Calculated properties

Within r2SCAN0, monoclinic Dy3SbO3 in C2/m, monoclinic is found to have a unit-cell volume (28 atoms) of 510.4 Å³. orthorhombic Co3FeGe in Cmcm, orthorhombic was studied in DFT-PBEsol, where its unit-cell volume (Z = 4) equals 221.2 Å³.